Calculated properties

When Ti3GeC2 MAX phase is calculated with DFT-HSE06 (remark: the same as without the splitting, since it is a metal in HSE06), the highest vibrational frequency at Γ including longitudinal-transverse optical splitting is 700 cm^-1. When LaScMg4 [F-43m] is calculated with DFT-r2SCAN, the DOS at E_F is 0.99 per eV per atom. We ran r2SCAN+rVV10 on CuPt-ordered In2SbAs [R3m] and found that its absorption cross section per unit volume of a small sphere in water from 400 to 700 nm is 8.4 μm²/μm³ and its absorption cross section per unit volume of a small sphere in water from 700 to 1350 nm is 1.4 μm²/μm³. When MoFe2Pt [I-4m2] is calculated with DFT-r2SCAN, the real part of the relative permittivity at 633 nm is 10 and the imaginary part of the relative permittivity at 633 nm is 32. When CsRbTl2Br8 [I-4] is calculated with r2SCAN+rVV10, the energy above hull (E_hull) is 23 meV per atom, the crystal binding energy relative to isolated atoms is 2.60 eV/atom, the volumetric mass density is 4.51 g/cm³ and the formation enthalpy with spin-orbit coupling is -1.076 eV/atom. We ran r2SCAN+rVV10 with HSE06 band edges on F-43m GaAs(110) on Pm-3m SrZrO3(110) and found that its valence band offset (GaAs relative to SrZrO3) is 3.27 eV and its conduction band offset (GaAs relative to SrZrO3) is -0.269 eV. We ran DFT-r2SCAN on MgZn2WN4 [I-42m] and found that its electron effective mass is 0.71 m_e. When WCo5 [P-62m] is calculated with DFT (LDA), the electronic density of states near the Fermi level (within about 0.2 eV) is 1.200 states/eV per atom, the spin polarization near the Fermi level is -20.79 % and the largest single-site spin moment (m_max) is 0.733 Bohr magnetons. When Pd2CuZn3 [P4/mmm] is calculated with DFT-r2SCAN, the V/N is 13.4 Å³/atom. We ran HISS on CuBiO2 (010) [C2/m] (3.6-Å-thick slab) and found that its CBM depth below vacuum is 2.68 eV. When Sc2GeSe4 [Fd-3m] is calculated with DFT-HSE06, the theoretical E_g^dir is 1.30 eV. When AgGaS2 [P3m1] (+3% uniaxial strain along [11-20], other dimensions held) is calculated with HISS, the theoretical band gap E_g is 1.85 eV. As measured, unstrained AgGaS2 (I-42d) has a band gap of 2.7 eV (300 K, thermal gap). When VCrCo6 [P-6m2] is calculated with DFT-r2SCAN, the NN Co–Co separation is 2.43 Å, the minimum Cr–Co interatomic distance is 2.50 Å and the minimum V–Co interatomic distance is 2.50 Å. When Tl2TcBr4Cl2 [C2/m] is calculated with r2SCAN with spin–orbit coupling, the orbital moment per Cl atom for M ∥ [0.86 0 1] is 0.000 Bohr magnetons and the orbital moment μ_L of Cl for b-axis magnetisation is 0.004 Bohr magnetons. When Na3Ni(CO3)(PO4) [P2_1/m] (300 K) is calculated with r2SCAN+U, the κ_ph is 2.0 W/mK, the lattice thermal conductivity at a grain size of 100 nm is 1.8 W/mK and the heat capacity at constant volume (C_v) is 2.54 MJ/(m³ K). We ran r2SCAN with HSE06 band edges on Mg on Ga's site in MgGaF5 [C2221] (in the growth that favours it most) (remark: further charges may be stable) and found that its ΔE_f(q = -1) with the Fermi energy at the VBM is 3.94 eV. When C6H18Cl2CoN18O4 [P1] is calculated with r2SCAN+rVV10, the V_zz(Co) is -11.0 ×10²¹ V/m², the EFG asymmetry parameter η at the Co site is 0.17, the magnitude of the Co quadrupole coupling constant is 112 MHz and the highest ν_NQR(Co) is 24.0 MHz. When ScTiCuZn [F-43m] is calculated with DFT-r2SCAN, the reflectance at 450 nm is 37 %, the reflectance at 550 nm is 37 %, the reflectance at 633 nm is 51 % and the reflectance at 650 nm is 53 %. We ran DFT-r2SCAN on SrAg2SiSe2S2 [C2] and found that its effective longitudinal optical phonon frequency is 20 meV. When Ba3SiO [Imma] is calculated with DFT-r2SCAN, the min. optical phonon freq. at Γ (imag. as negative) is 12.53 cm^-1. We ran DFT-r2SCAN on Dy2O2Se [P-3m1] and found that its rigidity modulus is 70 GPa and its Young's modulus (Y) is 176 GPa. We ran r2SCAN with HSE06 band edges on Te on Sb's site in MgTa2Ir3Sb3 [Cc] (site 4a at 0.27 0.42 0.75, in the growth that favours it most) and found that its E_form (E_F at midgap) is 1.20 eV. When BaAg2SiSe2S2 [C2] is calculated with r2SCAN+rVV10 and r2SCAN, the Froehlich coupling parameter of the electron polaron is 1.07, the electron polaron binding energy E_p is 22 meV, the effective mass of the electron polaron is 0.30 m_e, the Fröhlich α (holes) is 1.37, the polaronic binding energy of a hole is 28 meV and the polaron effective mass m_p* (holes) is 0.53 m_e. We ran DFT-r2SCAN on YNiGa2 [Cmcm] and found that its partial DOS of Y 4d states at E_F per eV and Y atom is 0.53, its partial DOS of Ni 3d states at E_F per eV and Ni atom is 0.29, its partial DOS of Ga 4s states at E_F per eV and Ga atom is 0.019 and its partial DOS of Ga 4p states at E_F per eV and Ga atom is 0.23.